Simulation summary

PBEsol gives double perovskite barium magnesium tungstate a ν (Hill average) of 0.251, a polycrystalline P-wave velocity of 5.785 km/s, a v<sub>t</sub> (polycrystal) of 3.337 km/s and a Debye temperature from elastic wave velocities of 466.5 K.